## tetragonal Co₂CuIn (P4/mmm)
MGGAC results
theoretical band gap: 0.00 eV

## ScNbS4 (P2/c)
DD-RSH-CAM results
theoretical smallest direct gap: 0.873 eV

## tetragonal AuSn₂In (I4/mmm), on the lattice of AuAg2In
r2SCAN+D3(BJ)-ATM results
density of states within about 0.2 eV of the Fermi level: 0.343 states/eV per atom

## LiPtI4 (P21/c)
r2SCAN+rVV10 results
mean Bader charge (Li): 0.90 e
mean Bader charge (Pt): 0.12 e
mean Bader charge (I): -0.25 e

## monoclinic Sr₆Co₄O₁₃ (C2/m)
r2SCAN+U results
elastic constant (C46): -16.0 GPa

## orthorhombic CsCoRhF₆ (Imma)
HSE06 hybrid DFT results
theoretical least direct gap: 2.68 eV

## Ba2Pt6ZnSn (C2/m)
r2SCAN meta-GGA results
field gradient Vzz (Ba): 1.65 ×10²¹ V/m²
field gradient's asymmetry (Ba): 0.72
quadrupole coupling size (Ba): 9.42 MHz
highest NQR line (Ba): 5.10 MHz
field gradient Vzz (Zn): -9.99 ×10²¹ V/m²
field gradient's asymmetry (Zn): 0.19

## Dy2NCl3 (Pbcn)
r2SCAN+rVV10 results
remark: 4f moments left out
net magnetic moment: 0.00 μB per atom